homoepitaxial Rh(100) film grown at 600 K and 0.05 ML/s
functional: VASP (PBE)
diffusion barrier on the terrace: 0.800 eV
Ea for step descent: 1.03 eV
log10 of the island density in cm⁻²: 11.99
bare area fraction of the seed at θ = 1 ML: 27.0 %
fraction exchanged into the seed: 0.0 %